DFT results

r2SCAN run on rhombohedral Au2Co7Y3 [R-3m, #166] finished: volume of the unit cell (hexagonal axes) = 574.2 Å³, number of formula units Z = 3, volume per atom = 15.95 Å³
PET-MAD-S 1.6 (machine-learned potential) run on CsKTl2Pb2 [P4mm] finished: volume of the unit cell = 239.3 Å³, number of formula units Z = 1
PBEsol run on monoclinic NbO4Y finished: volume of the unit cell = 292.5 Å³, number of formula units Z = 4
LDA run on B2 AlNi [Pm-3m, #221] finished: volume of the unit cell (2 atoms) = 22.73 Å³
MACE-MPA-0+D3(BJ) (machine-learned potential) run on triclinic Sb2SeTe2 [P-1, #2] finished: volume of the unit cell = 447.3 Å³, number of formula units Z = 3, volume per atom = 29.82 Å³
r2SCAN run on trigonal C2CsPdRb [P3m1, #156] finished: volume of the unit cell = 140.3 Å³, number of atoms in the cell = 5, volume per atom = 28.07 Å³
PET-OMat (a learned potential that was trained on PBE), at its own relaxed structure and not DFT's run on rhombohedral BKO2 [R-3c, #167] finished: volume of the unit cell (hexagonal axes, 72 atoms) = 1083 Å³, volume per atom = 15.04 Å³
r2SCAN run on trigonal AuBiCo6In4 [P3m1, #156] finished: volume of the unit cell (Z = 1) = 204.9 Å³
r2SCAN run on tetragonal Co5Ge5V6 [I-4, #82] finished: volume of the unit cell (32 atoms) = 429.1 Å³
PET-MAD-S 1.6 (machine-learned potential) run on rhombohedral C2TaV [R-3m, #166] finished: volume of the unit cell (hexagonal axes, Z = 3) = 120.5 Å³, volume per atom = 10.04 Å³
PET-MAD-S 1.6 (machine-learned potential) run on rhombohedral AlC2V [R3m, #160] finished: volume of the unit cell (hexagonal axes) = 141.2 Å³, number of formula units Z = 3
r2SCAN run on orthorhombic Ba2O5RbTa [Immm, #71] finished: volume of the unit cell = 320.0 Å³, number of formula units Z = 2